First-principles data

Cs2MoBr5I (I4mm), -2.25% biaxial strain in the (001) plane, other dimensions held by PBEsol+DMFT -> electronic heat capacity coefficient γ 102.42 mJ/(mol K²)
scandium nickel silicide Sc₂Ni₂Si (No. 71) by PBEsol+DMFT -> electronic heat capacity coefficient γ 10.265 mJ/(mol K²)
vanadium iridium oxide VIrO₄ (No. 65) by PBEsol+DMFT -> electronic heat capacity coefficient γ 30.708 mJ/(mol K²)
nickel telluride Ni₂Te (No. 63) by PBEsol+DMFT -> electronic heat capacity coefficient γ 10.422 mJ/(mol K²)
ThCr2Si2-type Co₂SmP₂, [001] axis strained by +1.6%, remaining dimensions unchanged by PBEsol+DMFT -> electronic heat capacity coefficient γ 37.185 mJ/(mol K²)
Mg-Sc-Rh-Ag compound Mg₂Sc₂RhAg₃ (No. 139) by PBEsol+DMFT -> electronic heat capacity coefficient γ 12.784 mJ/(mol K²)
sodium iron phosphide NaFeP (No. 129), P = 1.5 GPa by PBEsol+DMFT -> electronic heat capacity coefficient γ 3.666 mJ/(mol K²)
Ti-Nb-Ga compound TiNb₂Ga₄ (No. 139), (101) surface plane, thickness t = 8.4 Å by PBEsol+DMFT -> electronic heat capacity coefficient γ 14.238 mJ/(mol K²)
copper vanadium oxide CuVO₃ (No. 204) by PBEsol+DMFT -> electronic heat capacity coefficient γ 26.895 mJ/(mol K²)
cobalt selenide Co₅Se₈ (No. 216) by PBEsol+DMFT -> electronic heat capacity coefficient γ 30.51 mJ/(mol K²)
Ti-In-Sn compound Ti₆InSn (No. 187) by PBEsol+DMFT -> electronic heat capacity coefficient γ 18.304 mJ/(mol K²)
Zr2TiNi (P4/mmm) by PBEsol+DMFT -> electronic heat capacity coefficient γ 10.192 mJ/(mol K²)
cobalt gallium selenide Co₂Ga₂Se₅ (No. 164), P = 3 GPa by PBEsol+DMFT -> electronic heat capacity coefficient γ 42.453 mJ/(mol K²)
CoIn6Bi2 (P-62m), (10-10) surface, 6.9 Å film by PBEsol+DMFT -> electronic heat capacity coefficient γ 17.253 mJ/(mol K²)
ordered Mo₀.₅W₀.₅Te₂ (No. 31) by PBEsol+DMFT -> electronic heat capacity coefficient γ 1.404 mJ/(mol K²)
Sn2TiSe6 (P-31m) by PBEsol+DMFT -> electronic heat capacity coefficient γ 5.841 mJ/(mol K²)